| formula | symmetry | system | functional | result |
|---|---|---|---|---|
| As1 Ba6 S4 | No. 63 | - | r2SCAN+rVV10 | interstitial electron count per f.u. 0.13 |
| ZrNbAs | I4/mmm | +1.6% biaxial strain in the (001) plane | optB88-vdW | softest optical mode frequency at q = 0 (negative if unstable) 99.23 cm⁻¹ |